formula; space group; theory; result
cubic CaCu3Pt4O12; Im-3; r2SCAN; cell volume V (40 atoms) 422.4 Å³
CuAl2-type In2Cu; -; MACE-MPA-0 (machine-learned potential); conventional cell volume (12 atoms) 243.5 Å³
monoclinic W2Nb2GeSi7; Pm; MACE-MPA-0 (machine-learned potential); "unit-cell volume 170.0 Å³; number of formula units Z 1; volume per atom 14.17 Å³"
tetragonal Li2ZnSnTe4; I-42m; HSE06; unit-cell volume (16 atoms) 498.9 Å³
In3GaAs2Sb2; Fmm2; PBE; "cell volume 1002 Å³; number of formula units Z 4; volume per atom 31.32 Å³"
Y3Pt2CuAl3; P-62m; r2SCAN+rVV10; conventional cell volume (Z = 1) 173.2 Å³
Li5Zn2N3; R3m; r2SCAN; "unit cell volume (hexagonal axes) 297.6 Å³; number of formula units Z 3"
cubic Li4Cl3F; Pm-3m; PBE; "unit cell volume 121.7 Å³; number of formula units Z 1; volume per atom 15.21 Å³"
cubic Ba2ZrSnO6; Fm-3m; PBEsol; cell volume (Z = 4) 573.1 Å³
tetragonal Li2BaPt2; P4/mmm; r2SCAN; "cell volume V 103.1 Å³; number of formula units Z 1"
orthorhombic InGa4P4Sb; Imm2; PET-OMat-S+D3(BJ) (machine-learned potential); "cell volume 451.4 Å³; number of atoms in the cell 20; volume per atom 22.57 Å³"
rhombohedral AgYS2; R-3m; RPBE; conventional cell volume (hexagonal axes, 12 atoms) 270.7 Å³
Ba4Ag3Si20; P-43n; r2SCAN; "unit cell volume 1137 Å³; number of atoms in the cell 54; volume per atom 21.05 Å³"
triclinic Ta3VSb12O32; P1; HSEsol; "unit cell volume 613.0 Å³; number of formula units Z 1; volume per atom 12.77 Å³"
rhombohedral K7CaLu2B15O30; R32; r2SCAN; "cell volume V (hexagonal axes) 2232 Å³; number of formula units Z 3"
monoclinic Ge6Se5Te; C2/m; MACE-MPA-0 (machine-learned potential); "volume of the unit cell 571.5 Å³; number of atoms in the cell 24"
orthorhombic BSeBr; Pnma; r2SCAN; "cell volume V 326.3 Å³; number of formula units Z 4"
orthorhombic Zr3Ti3Ta2N2; Fmmm; HSE06; "cell volume 644.8 Å³; number of atoms in the cell 40; volume per atom 16.12 Å³"
monoclinic CrNi2Te4; C2/m; MACE-MPA-0 (machine-learned potential); "unit cell volume 303.2 Å³; number of formula units Z 2"
dreyerite (bismuth vanadate); -; PET-MAD-S 1.6+D3(BJ) (machine-learned potential); "conventional cell volume 338.9 Å³; number of formula units Z 4; volume per atom 14.12 Å³"
rhombohedral Al6MoO12; R-3; MS1; "cell volume (hexagonal axes) 518.7 Å³; number of formula units Z 3; volume per atom 9.100 Å³"
hexagonal Zr20Pd3Ge9; P63/mcm; r2SCAN; conventional cell volume (64 atoms) 1272 Å³
rhombohedral Yb2RhAg3; R-3m; r2SCAN; "conventional cell volume (hexagonal axes) 358.9 Å³; number of formula units Z 3; volume per atom 19.94 Å³"
monoclinic RbCN; -; PET-OMat-S (machine-learned potential); unit cell volume (12 atoms) 327.8 Å³
orthorhombic TlAlPAs; Pmm2; PBEsol; "unit-cell volume 98.92 Å³; number of formula units Z 1"
trigonal Cd2Pb3SnS6; P3m1; MS1; conventional cell volume (Z = 1) 290.9 Å³
Cs3TaS4; I-43m; r2SCAN; volume of the unit cell (Z = 2) 604.0 Å³
trigonal Sc2AlGaN4; P3m1; PBEsol; "unit cell volume 300.6 Å³; number of formula units Z 3"
CsGaS2-mC16; -; PET-OMat-S (machine-learned potential); unit cell volume (16 atoms) 530.1 Å³
InAlAsSb; P3m1; PW91; "volume of the conventional unit cell 120.6 Å³; number of atoms in the cell 4"
rhombohedral Nb2WB6; R-3m; PET-OMAD-S (machine-learned potential); cell volume (hexagonal axes, Z = 3) 241.5 Å³
tetragonal SrPtAuAl2; P4/nmm; r2SCAN; "unit cell volume 205.3 Å³; number of atoms in the cell 10"